r²SCAN run on tetragonal AgCoLa2N (space group P4/mmm, tetragonal) finished: single-crystal elastic constant C11 = 153 GPa, single-crystal elastic constant C12 = 48.5 GPa, single-crystal elastic constant C13 = 51.8 GPa, single-crystal elastic constant C33 = 224 GPa, single-crystal elastic constant C44 = 30.3 GPa, single-crystal elastic constant C66 = 30.3 GPa
r²SCAN + SOC run on monoclinic TeOF2 (space group P21, monoclinic), electrons in the conduction band finished: thermopower at 300 K for a doping level of 1e+18 cm⁻³ = -592 μV K⁻¹, thermopower at 300 K for a doping level of 1e+19 cm⁻³ = -394 μV K⁻¹, thermopower at 300 K for a doping level of 1e+20 cm⁻³ = -203 μV K⁻¹, thermopower at 300 K for a doping level of 1e+21 cm⁻³ = -64 μV K⁻¹